First-principles data

Ba2PoO4 in I4/mmm / r²SCAN / unit-cell volume 262.6 Å³ / number of formula units Z 2
tetragonal ZnNiSrGe₂ in I4mm, No. 107 / r2SCAN+rVV10 / unit-cell volume 187.0 Å³ / number of atoms in the cell 10
hexagonal GaCuTi₄C₂ in P6̄m2, No. 187 / SevenNet-0 (machine-learned potential) / unit-cell volume 107.2 Å³ / number of atoms in the cell 8
monoclinic ordered Cs₂Li₂CuGaSe₂.₅S₁.₅ in C2, No. 5 / HSEsol / unit-cell volume 1935 Å³ / number of atoms in the cell 80 / volume per atom 24.19 Å³
cubic PtHf₃ in Pm3̄n, No. 223 / PBE / unit-cell volume 158.3 Å³ / number of atoms in the cell 8 / volume per atom 19.79 Å³
orthorhombic Bi₂Sn₂Sr₅ in Cmce, No. 64 / r2SCAN+rVV10 / unit-cell volume 1329 Å³ / number of atoms in the cell 36 / volume per atom 36.91 Å³
tetragonal Mo₂TaHf in P4/mmm, No. 123 / TPSS / unit-cell volume (4 atoms) 69.22 Å³
tetragonal Ga₂AgNiLa in P4/nmm, No. 129 / r²SCAN / unit-cell volume (Z = 2) 191.0 Å³ / volume per atom 19.10 Å³
monoclinic PdPtGe₂ in P2₁/m, No. 11 / PET-OMat-S (machine-learned potential) / unit-cell volume 134.1 Å³ / number of formula units Z 2
Y2ScAlN4 in Pmm2 / r²SCAN / unit-cell volume (8 atoms) 99.12 Å³
hexagonal VP in P6̄m2, No. 187 / r2SCAN+rVV10 / unit-cell volume 26.31 Å³ / number of atoms in the cell 2 / volume per atom 13.15 Å³
orthorhombic Ga₂Be₁₁Pd₁₃ in Cmmm, No. 65 / r²SCAN / unit-cell volume (52 atoms) 608.4 Å³
tetragonal PdS / r2SCAN+D3 / unit-cell volume (Z = 8) 273.8 Å³
monoclinic TlSbTe₂ in C2/m, No. 12 / SevenNet-l3i5 (machine-learned potential) / unit-cell volume (Z = 2) 278.1 Å³ / volume per atom 34.76 Å³
Ba2SnF6 in Immm / r²SCAN / unit-cell volume (18 atoms) 335.3 Å³ / volume per atom 18.63 Å³
hexagonal BiSb in P6₃/mmc, No. 194 / PBEsol / unit-cell volume 126.0 Å³ / number of formula units Z 2
tetragonal MnMgGe₄ in I4/mcm, No. 140 / PBE / unit-cell volume (24 atoms) 407.3 Å³ / volume per atom 16.97 Å³
hexagonal Ta₃SeI₇ in P6₃mc, No. 186 / r2SCAN+rVV10 / unit-cell volume (22 atoms) 680.9 Å³ / volume per atom 30.95 Å³
hexagonal GeSnSeTe in P6̄m2, No. 187 / LDA / unit-cell volume 250.0 Å³ / number of formula units Z 2
monoclinic Sn₄Pt₃ in C2/m, No. 12 / MACE-MPA-0 (machine-learned potential) / unit-cell volume 305.7 Å³ / number of atoms in the cell 14
Ta2VRh3Ni6 in C2/m / PBEsol / unit-cell volume (24 atoms) 297.5 Å³ / volume per atom 12.39 Å³
Na3YF6 in R3 / LDA / unit-cell volume (hexagonal axes, Z = 3) 405.0 Å³
trigonal SnHfS₄ in P3̄m1, No. 164 / rev-vdW-DF2 / unit-cell volume (6 atoms) 136.3 Å³
monoclinic Ni₂Pd₂Pt₆CoMn in Pm, No. 6 / PBEsol / unit-cell volume 165.2 Å³ / number of formula units Z 1
trigonal PdSr₂C₃ in P3̄m1, No. 164 / r²SCAN / unit-cell volume 254.4 Å³ / number of formula units Z 2
monoclinic GaAg₂S₃ in Cc, No. 9 / r²SCAN / unit-cell volume (Z = 4) 526.8 Å³
VP2S6 in R3 / rev-vdW-DF2 / unit-cell volume (hexagonal axes) 559.0 Å³ / number of atoms in the cell 27
orthorhombic CdAg₂SiSe₄ in Ama2, No. 40 / PBEsol / unit-cell volume (32 atoms) 800.6 Å³
orthorhombic RhRb₂H₅ in Fmm2, No. 42 / r²SCAN / unit-cell volume 647.7 Å³ / number of formula units Z 4
tetragonal Al₄CuNi₅ in P4/mmm, No. 123 / PBEsol / unit-cell volume 115.3 Å³ / number of formula units Z 1 / volume per atom 11.53 Å³
tetragonal Rh₂NdB₂C in I4/mmm, No. 139 / r²SCAN / unit-cell volume (12 atoms) 152.1 Å³
hexagonal GaCu₃Mg₂ in P6₃/mmc, No. 194 / SevenNet-l3i5 (machine-learned potential) / unit-cell volume (12 atoms) 179.5 Å³ / volume per atom 14.96 Å³